{"compound": "Mn₂AsBr", "space_group": "P3m1", "method": "optB88-vdW", "conventional cell volume (4 atoms) [Å³]": 90.94, "volume per atom [Å³]": 22.73}
{"compound": "Ba3Fe2RuO9", "space_group": "R3m", "method": "r2SCAN meta-GGA", "conventional cell volume (hexagonal axes, 45 atoms) [Å³]": 605.2}
{"compound": "GaB₂As₂Sb", "space_group": "Imm2", "method": "PET-MAD-S 1.6 (machine-learned potential)", "volume of the unit cell [Å³]": 211.6, "number of formula units Z": 2}
{"compound": "Sr₂Zn₂GeSn", "space_group": "P-6m2", "method": "r2SCAN meta-GGA", "volume of the conventional unit cell [Å³]": 158.5, "number of atoms in the cell": 6}